Calculated properties

crystal	space group	system	measured	method	remark	result
Ba2BiAs	Cmcm	-	-	r²SCAN+rVV10	-	plasma energy ħω_p 0.66 eV; root-mean-square Fermi velocity 2.47 ×10⁵ m/s; figure of merit ρ0λ 315 ×10⁻¹⁶ Ω m²; lowest free-carrier plasma energy 0.61 eV; largest principal plasma frequency 0.71 eV; ρ0λ along the best axis 301 ×10⁻¹⁶ Ω m²
willemite (zinc silicate)	-	-	linear thermal expansion coefficient = 3.18 10⁻⁶/K (298 to 1273 K)	r2SCAN	-	mean linear thermal expansion coefficient at 300 K within the full quasi-harmonic approximation (r2SCAN) 0.5 10⁻⁶/K; r²SCAN fraction of the positive part of CTE(300 K) compensated by modes with γi < 0 83 %
calcium platinum phosphide (Ca3Pt2P3)	Cmcm	(010) slab	-	RPBE	-	DFT-RPBE adsorption energy E_ads of H -0.08 eV; DFT-RPBE adsorption energy E_ads of S -1.219 eV; RPBE adsorption energy difference E_ads(H) − E_ads(S) 1.14 eV
silver iodide (AgI2)	C2/m	-	-	the Boltzmann equation for a metal (on r²SCAN's electron-phonon coupling, with PBEsol's spin-orbit correction)	-	electron mean free path λ at 300 K (r2SCAN, with any SOC correction) 3.2 nm; ρph(300 K) from r2SCAN with any SOC correction 79.55 uOhm cm; ρ(300 K) for 8 nm × 8 nm wire (r2SCAN, SOC-corrected where applicable) 90.1 uOhm cm; electron momentum relaxation time at 300 K (Drude model) 5.66 fs; r2SCAN electrical resistivity anisotropy ratio (max/min, including any SOC correction) 74.57; phonon-limited resistivity at 300 K along the most conductive direction (r2SCAN, with any spin-orbit correction) 43.51 uOhm cm
silica (SiO2)	I-42d	+3% uniaxial strain along [110]	unstrained SiO2 (amorphous): refractive index = 1.45 (infrared); unstrained SiO2 (phase not stated): electronic permittivity = 2.3 (from n squared)	LDA	-	orientationally averaged electronic relative permittivity εr,∞ 2.202; long-wavelength refractive index n∞ averaged over polarisation directions 1.484
chalcopyrite BeGeP2	-	neutral Ge monovacancy, Ge-rich	-	r2SCAN	ends as P on Ge's site beside a vacancy of P	net moment change 0.0 μB
strontium gallium oxide (Sr3Ga4O9)	P-1	at 600 K	-	r2SCAN	-	lattice thermal conductivity (kL) 1.3 W/(m K); lattice thermal conductivity without isotope scattering 1.3 W/(m K); lattice thermal conductivity at a grain size of 100 nm 1.2 W/(m K); lattice thermal diffusivity 0.52 mm²/s; volumetric heat capacity at constant volume 2.55 MJ/(m³ K); Cv-weighted anharmonic phonon linewidth as % of frequency 6.1
vanadium manganese phosphide (V2Mn12P7)	P-6	-	-	r2SCAN	-	ΔEf -0.53 eV per atom
BaSrLi intermetallic	I4mm	-	-	PBEsol	-	lowest zone-centre optic mode frequency (negative when imaginary) 60.50 cm-1; phonon-limited in-plane resistivity ρab at 300 K 41.56 uOhm cm; ρc (phonon-limited, 300 K) 77.01 uOhm cm; e-ph coupling constant 0.313; electron MFP at 300 K 5.685 nm
Ti3SiC2(0001)/4H-SiC(0001) contact with Ni replacing Ti at the interface	-	3.05×10¹⁴ per cm²	-	r2SCAN	an idealized interface; this method failed its lab check on Si and Ge	interfacial segregation energy relative to bulk Ti3SiC2 0.19 eV; change in electron barrier height upon doping -0.08 eV
Ga2Al2BP5	R3m	-	-	r2SCAN	-	lowest zone-centre optic mode frequency (negative when imaginary) 62.44 cm-1
Pd/CdS (0001) contact	-	-	Pd on CdS: Schottky barrier for electrons = 0.59 eV (300 K, n-type, chemically prepared surface, capacitance-voltage)	r²SCAN with HSE06 band edges	this method failed a lab check: a barrier's change between two contacts on one III–V crystal; this method failed a lab check: a barrier's change between two nitrides or other such compounds on Si or Ge	n-type SBH 0.300 eV; p-type SBH 1.86 eV
rubidium cobalt palladium bromide (RbCo2PdBr8)	P-1	-	-	r²SCAN+U+rVV10	-	magnetisation μ0M 0.17 T
roterbärite (BiCuPdSe3)	-	-	-	r²SCAN shifted to the HSE06 gap	-	theoretical energy difference ΔE (absorption onset minus band gap) 0.22 eV; direct optical absorption onset E_onset at 10 μm⁻¹ 1.36 eV; α_dir(589 nm) 55 per μm; photovoltaic efficiency limit of a 0.5 μm film from direct optical transitions 26.1 %
silver copper cobalt fluoride (AgCu2CoF8)	P1	-	-	r²SCAN+U+rVV10	-	E_above_hull 67 meV per atom; ρ_calc 5.26 g/cm^3
magnesium chromium sulfide (MgCr5S8)	I-4m2	-	-	r²SCAN+U and HSE06	signs depend on the cell's orientation	piezoelectric modulus d15 5.9 pC/N; piezoelectric modulus d31 -2.0 pC/N
film of NbAs (001) on Ti3Al (10-10)	-	-	-	r²SCAN+rVV10	-	shortest nearest-neighbour distance across the interface 2.44 angstrom; ΔΦ (film relative to the substrate) 0.723 eV
Ge3VCl9	Cc	-	-	r²SCAN+U+rVV10	-	magnetisation μ0M 0.068 T
SrOBr	C2/m	-	-	HSE06+D3	-	lowest zone-centre optic mode frequency (negative when imaginary) 58.39 cm-1
amorphous Hf67Ti23Nb10 oxide	-	-	-	r²SCAN+rVV10	a learned potential made the glass	electronic dielectric constant 4.61; ε_static 21.2
Sr2Zn5Al intermetallic	Cmcm	-	-	r2SCAN	-	interband contribution to ε2 at 3 eV 8.5; interband contribution to ε2 at 5 eV 3.8
Fm-3m Pt(100) on F-43m BN(110)	-	-	-	r²SCAN+rVV10	-	shortest nearest-neighbour distance across the interface 2.08 angstrom; dipole potential step across the interface 0.35 eV
Ag16Ge7SiO24	P1	(1-11) surface	-	r2SCAN	-	surface energy 0.71 J m⁻²
ZrIrCo intermetallic	Imma	-1.5% biaxial strain in the (010) plane	-	PBEsol	-	volume 14.5 Å³/atom
AlB2-type NbB2	P6/mmm	-	-	r2SCAN	-	pressure coefficient of the highest-frequency mode 3.9 cm-1/GPa; mode Grüneisen parameter γ of the highest optical phonon 1.43; γ_min for phonon modes with ω ≥ 50 cm-1 1.32; bulk modulus B 295 GPa
Mg3Hf2TaN6	C2/m	-	-	r2SCAN	-	interband contribution to ε2 at 0.5 eV 2.5; interband contribution to ε2 at 0.75 eV 0.97; interband contribution to ε2 at 1 eV 2.5; interband contribution to ε2 at 1.25 eV 0.73; interband contribution to ε2 at 1.5 eV 0.36; interband contribution to ε2 at 2 eV 0.25
Ti3AlC2/6H-SiC (0001) contact	-	-	-	r²SCAN with HSE06 band edges	this method failed its lab check	n-type SBH 0.91 eV; p-type SBH 2.00 eV
La3NbO4Se2F2	Pnma	O vacancy, site 4c at 0.28 0.25 0.4, in the growth that favours it most	-	r²SCAN with HSE06 band edges	further charges may be stable; By its imaginary polar vibration the perfect crystal would distort at 0 K, and these numbers are for the undistorted form	formation energy ΔEf with the Fermi level at the center of the bandgap 1.24 eV
GeAsP	C2	-	-	r²SCAN+rVV10	-	Vzz at the Ge nucleus 3.05 ×10²¹ V/m²; asymmetry parameter of the electric field gradient at Ge 0.00; Ge quadrupolar coupling magnitude 14.5 MHz; highest Ge NQR frequency 2.41 MHz; Vzz at the As nucleus -13.1 ×10²¹ V/m²; asymmetry parameter of the electric field gradient at As 1
YRuGa intermetallic	Pnma	-	-	r2SCAN	-	stiffness coefficient c44 32.0 GPa; stiffness coefficient c55 39.3 GPa; stiffness coefficient c66 41.8 GPa
SrCu2GeS4	P3_221	at 300 K	-	r2SCAN	-	size of cubic forces relative to harmonic forces in per cent for classical thermal motion 21; percentage contribution of four-phonon processes to the scattering of heat-carrying phonons 8; coherences' conductivity κC as a percentage of total lattice thermal conductivity 12
amorphous In57Ga33Zn10 oxide	-	-	-	r²SCAN+rVV10	a learned potential made the glass	Cahill-Pohl lower limit to the thermal conductivity at 300 K 0.90 W/(m K); Cahill-Pohl lower limit to the thermal conductivity at high T 1.0 W/(m K); longitudinal sound velocity 4.88 km/s; vT 2.47 km/s